Computed values

BaPt2Ga2 (Fddd); DFT (r2SCAN); energy above hull 18 meV/atom; cohesive energy 4.72 eV/atom; states at Fermi level 0.26 per eV per atom; unenhanced Sommerfeld coefficient 3.10 mJ/(mol K²); density 9.59 g/cm³; formation energy with spin-orbit coupling -0.875 eV/atom
Hg2InSe (C2/m); r²SCAN+rVV10; energy above hull 67 meV/atom; cohesive energy 1.97 eV/atom; states at Fermi level 0.012 per eV per atom; unenhanced Sommerfeld coefficient 0.12 mJ/(mol K²); density 8.68 g/cm³; formation energy with spin-orbit coupling -0.244 eV/atom
Sr2Pd3CuSi4 (P-4m2); DFT (r2SCAN); energy above hull 47 meV/atom; cohesive energy 4.47 eV/atom; states at Fermi level 0.42 per eV per atom; unenhanced Sommerfeld coefficient 9.8 mJ/(mol K²); density 6.09 g/cm³
TiTaMoCo (P4mm); DFT (r2SCAN); energy above hull 112 meV/atom; cohesive energy 5.94 eV/atom; states at Fermi level 0.69 per eV per atom; unenhanced Sommerfeld coefficient 6.52 mJ/(mol K²); density 10.54 g/cm³; formation energy with spin-orbit coupling -0.195 eV/atom
ScNb₅ (Cmmm); DFT (r2SCAN); energy above hull 104 meV/atom; cohesive energy 5.93 eV/atom; states at Fermi level 1.22 per eV per atom; unenhanced Sommerfeld coefficient 17.28 mJ/(mol K²); density 7.50 g/cm³
KLaAu₂Bi₂ (P3̄m1); r²SCAN+rVV10; energy above hull 11 meV/atom; cohesive energy 3.67 eV/atom; states at Fermi level 0.20 per eV per atom; unenhanced Sommerfeld coefficient 2.76 mJ/(mol K²); density 8.98 g/cm³; formation energy with spin-orbit coupling -0.682 eV/atom
ScTa2Fe3 (P4/mmm); DFT (r2SCAN); energy above hull 75 meV/atom; cohesive energy 5.70 eV/atom; states at Fermi level 0.51 per eV per atom; unenhanced Sommerfeld coefficient 7.20 mJ/(mol K²); density 10.83 g/cm³; formation energy with spin-orbit coupling -0.053 eV/atom
BiSn₂Te₃ (Immm); r²SCAN+rVV10; energy above hull 77 meV/atom; cohesive energy 3.02 eV/atom; states at Fermi level 0.39 per eV per atom; unenhanced Sommerfeld coefficient 5.52 mJ/(mol K²); density 7.17 g/cm³; formation energy with spin-orbit coupling -0.193 eV/atom